Computed values

Within r²SCAN, intermetallic CaRh2Sn (space group P4/mmm) is found to have an average interband ε₂ between 800 and 2500 nm of 36.